At the r2SCAN+rVV10 level, La2BiTe (space group R-3m) shows an elastic stiffness constant C11 of 96.2 GPa, an elastic stiffness constant C12 of 29.4 GPa, an elastic stiffness constant C13 of 45.2 GPa, an elastic stiffness constant C33 of 77.6 GPa, an elastic stiffness constant C44 of 49.0 GPa and an elastic stiffness constant C14 of 22.6 GPa. According to r2SCAN, ortho-II YBCO6.5 has an elastic stiffness constant C11 of 241 GPa, an elastic stiffness constant C12 of 110 GPa, an elastic stiffness constant C13 of 53.1 GPa, an elastic stiffness constant C22 of 228 GPa, an elastic stiffness constant C23 of 52.0 GPa and an elastic stiffness constant C33 of 134 GPa. According to r2SCAN, Y2FeC2 (space group C2/m) has an elastic stiffness constant C44 of 33.1 GPa, an elastic stiffness constant C55 of 51.0 GPa, an elastic stiffness constant C66 of 51.4 GPa, an elastic stiffness constant C15 of 5.9 GPa, an elastic stiffness constant C25 of -19.0 GPa and an elastic stiffness constant C35 of 25.5 GPa. At the r2SCAN+rVV10 level, chalcopyrite In0.5Al0.5As shows an elastic stiffness constant C11 of 100 GPa, an elastic stiffness constant C12 of 52.6 GPa, an elastic stiffness constant C13 of 52.9 GPa, an elastic stiffness constant C33 of 100 GPa, an elastic stiffness constant C44 of 47.7 GPa and an elastic stiffness constant C66 of 47.7 GPa. At the r2SCAN level, Ca2Rh5Ga4 (space group Fmmm) shows an elastic stiffness constant C44 of 36.0 GPa, an elastic stiffness constant C55 of 50.9 GPa and an elastic stiffness constant C66 of 40.6 GPa. According to r2SCAN, Mn2TiS4 (space group C2/m) has an elastic stiffness constant C11 of 123 GPa, an elastic stiffness constant C12 of 38.5 GPa, an elastic stiffness constant C13 of 54.1 GPa, an elastic stiffness constant C22 of 128 GPa, an elastic stiffness constant C23 of 32.6 GPa and an elastic stiffness constant C33 of 135 GPa. At the r2SCAN+rVV10 level, Co2AsTe2 (space group P6_3/mmc) shows an elastic stiffness constant C11 of 155 GPa, an elastic stiffness constant C12 of 73.3 GPa, an elastic stiffness constant C13 of 40.1 GPa, an elastic stiffness constant C33 of 43.6 GPa and an elastic stiffness constant C44 of 28.6 GPa. According to r2SCAN, La2PdAu2 (space group C2/m) has an elastic stiffness constant C11 of 69.8 GPa, an elastic stiffness constant C12 of 55.1 GPa, an elastic stiffness constant C13 of 58.9 GPa, an elastic stiffness constant C22 of 105 GPa, an elastic stiffness constant C23 of 65.0 GPa and an elastic stiffness constant C33 of 87.4 GPa. According to r2SCAN+U, BaMo(AsO4)2 (space group P-3) has an elastic stiffness constant C11 of 94.7 GPa, an elastic stiffness constant C12 of 25.4 GPa, an elastic stiffness constant C13 of 32.9 GPa, an elastic stiffness constant C33 of 67.0 GPa, an elastic stiffness constant C44 of 25.9 GPa and an elastic stiffness constant C14 of 3.5 GPa. At the r2SCAN level, NiAuSn2 (space group P-3m1) shows an elastic stiffness constant C11 of 152 GPa, an elastic stiffness constant C12 of 84.4 GPa, an elastic stiffness constant C13 of 87.8 GPa, an elastic stiffness constant C33 of 168 GPa, an elastic stiffness constant C44 of 54.6 GPa and an elastic stiffness constant C14 of 13.7 GPa. At the r2SCAN+rVV10 level, C22H42 (space group P-1) shows an elastic stiffness constant C11 of 15.1 GPa, an elastic stiffness constant C12 of 6.5 GPa, an elastic stiffness constant C13 of 7.2 GPa, an elastic stiffness constant C22 of 22.6 GPa, an elastic stiffness constant C23 of 8.9 GPa and an elastic stiffness constant C33 of 19.8 GPa. According to r2SCAN+rVV10, zinc tetrafluoroborate (Zn(BF4)2) (space group C2/m) has an elastic stiffness constant C11 of 32.0 GPa, an elastic stiffness constant C12 of 13.3 GPa, an elastic stiffness constant C13 of 16.8 GPa, an elastic stiffness constant C22 of 19.3 GPa, an elastic stiffness constant C23 of 20.7 GPa and an elastic stiffness constant C33 of 83.7 GPa. According to r2SCAN, LuCoSi (space group Pnma) has an elastic stiffness constant C11 of 236 GPa, an elastic stiffness constant C12 of 46.4 GPa, an elastic stiffness constant C13 of 84.1 GPa, an elastic stiffness constant C22 of 235 GPa, an elastic stiffness constant C23 of 94.4 GPa and an elastic stiffness constant C33 of 174 GPa. According to r2SCAN+rVV10, MgCdSn2As4 (space group I-4) has an elastic stiffness constant C16 of 0.6 GPa. According to r2SCAN, Rb2Li5B7O14 (space group Ama2) has an elastic stiffness constant C44 of 36.5 GPa, an elastic stiffness constant C55 of 45.5 GPa and an elastic stiffness constant C66 of 8.1 GPa. According to r2SCAN+rVV10, LaAgSn2Se4 (space group P2/m) has an elastic stiffness constant C11 of 78.0 GPa, an elastic stiffness constant C12 of 36.4 GPa, an elastic stiffness constant C13 of 50.4 GPa, an elastic stiffness constant C22 of 89.1 GPa, an elastic stiffness constant C23 of 49.1 GPa and an elastic stiffness constant C33 of 91.8 GPa. According to r2SCAN, Hf3TiO8 (space group P-1) has an elastic stiffness constant C11 of 334 GPa, an elastic stiffness constant C12 of 84.3 GPa, an elastic stiffness constant C13 of 164 GPa, an elastic stiffness constant C22 of 266 GPa, an elastic stiffness constant C23 of 173 GPa and an elastic stiffness constant C33 of 399 GPa. At the r2SCAN+U level, ZnNiVO4 (space group C222_1) shows an elastic stiffness constant C11 of 242 GPa, an elastic stiffness constant C12 of 157 GPa, an elastic stiffness constant C13 of 158 GPa, an elastic stiffness constant C22 of 253 GPa, an elastic stiffness constant C23 of 147 GPa and an elastic stiffness constant C33 of 247 GPa. At the r2SCAN level, CrIr4 (space group I4/m) shows an elastic stiffness constant C11 of 563 GPa, an elastic stiffness constant C12 of 176 GPa, an elastic stiffness constant C13 of 210 GPa, an elastic stiffness constant C33 of 512 GPa, an elastic stiffness constant C44 of 247 GPa and an elastic stiffness constant C66 of 216 GPa. According to r2SCAN+U, Ta3V(PO4)6 (space group P1) has an elastic stiffness constant C11 of 161 GPa, an elastic stiffness constant C12 of 40.4 GPa, an elastic stiffness constant C13 of 56.2 GPa, an elastic stiffness constant C22 of 155 GPa, an elastic stiffness constant C23 of 55.1 GPa and an elastic stiffness constant C33 of 73.0 GPa. According to r2SCAN, La3FeAlS7 (space group P6_3) has an elastic stiffness constant C11 of 102 GPa, an elastic stiffness constant C12 of 45.4 GPa, an elastic stiffness constant C13 of 48.3 GPa, an elastic stiffness constant C33 of 66.2 GPa and an elastic stiffness constant C44 of 34.1 GPa. According to r2SCAN+rVV10 and PBEsol+U, MnIn2Se2S2 (space group C2) has an elastic stiffness constant C46 of -0.3 GPa. According to r2SCAN, Ag2AlS3 (space group Imm2) has an elastic stiffness constant C11 of 91.5 GPa, an elastic stiffness constant C12 of 41.4 GPa, an elastic stiffness constant C13 of 56.9 GPa, an elastic stiffness constant C22 of 80.2 GPa, an elastic stiffness constant C23 of 60.8 GPa and an elastic stiffness constant C33 of 90.4 GPa. According to r2SCAN, Hf4Ni3Rh (space group Pmm2) has an elastic stiffness constant C11 of 201 GPa, an elastic stiffness constant C12 of 142 GPa, an elastic stiffness constant C13 of 124 GPa, an elastic stiffness constant C22 of 223 GPa, an elastic stiffness constant C23 of 151 GPa and an elastic stiffness constant C33 of 242 GPa. According to r2SCAN+rVV10, C10H10ClNO3 (space group P2_1) has an elastic stiffness constant C44 of 7.8 GPa, an elastic stiffness constant C55 of 5.7 GPa, an elastic stiffness constant C66 of 6.6 GPa, an elastic stiffness constant C15 of 2.4 GPa, an elastic stiffness constant C25 of -0.5 GPa and an elastic stiffness constant C35 of -1.3 GPa. At the r2SCAN level, Fe2As3S (space group Pm) shows an elastic stiffness constant C46 of -2.4 GPa. According to r2SCAN, YRh4In3 (space group R-3m) has an elastic stiffness constant C11 of 244 GPa, an elastic stiffness constant C12 of 117 GPa, an elastic stiffness constant C13 of 102 GPa, an elastic stiffness constant C33 of 256 GPa, an elastic stiffness constant C44 of 45.5 GPa and an elastic stiffness constant C14 of -18.8 GPa. At the r2SCAN level, LaAuZn11 (space group C2/m) shows an elastic stiffness constant C46 of 2.1 GPa. At the r2SCAN level, MgPd6Si4 (space group P-6m2) shows an elastic stiffness constant C11 of 238 GPa, an elastic stiffness constant C12 of 119 GPa, an elastic stiffness constant C13 of 155 GPa, an elastic stiffness constant C33 of 168 GPa and an elastic stiffness constant C44 of 55.7 GPa. According to r2SCAN, Ca2ZrPd9 (space group P4/mmm) has an elastic stiffness constant C11 of 168 GPa, an elastic stiffness constant C12 of 112 GPa, an elastic stiffness constant C13 of 102 GPa, an elastic stiffness constant C33 of 162 GPa, an elastic stiffness constant C44 of 63.2 GPa and an elastic stiffness constant C66 of 70.5 GPa. According to r2SCAN, Ta2Se (space group C2/m) has an elastic stiffness constant C44 of 83.1 GPa, an elastic stiffness constant C55 of 53.4 GPa, an elastic stiffness constant C66 of 75.5 GPa, an elastic stiffness constant C15 of -3.6 GPa, an elastic stiffness constant C25 of -3.3 GPa and an elastic stiffness constant C35 of -6.1 GPa. According to r2SCAN+rVV10, Ag2Ga2TeSe3 (space group C2) has an elastic stiffness constant C44 of 20.6 GPa, an elastic stiffness constant C55 of 14.0 GPa, an elastic stiffness constant C66 of 21.4 GPa, an elastic stiffness constant C15 of -7.5 GPa, an elastic stiffness constant C25 of 0.2 GPa and an elastic stiffness constant C35 of 2.5 GPa.